First-principles data

PET-OMAD-S (machine-learned potential) run on ScOF (Pnma) finished: softest optical mode frequency at q = 0 (negative if unstable) = 124.8 cm⁻¹, mean linear expansion coefficient α at 300 K = 10.43 ppm/K, Grüneisen coefficient at a temperature of 300 K = 1.453, heat capacity Cp at 300 K = 59.88 J/(mol K), entropy at 298.15 K = 52.35 J/(mol K)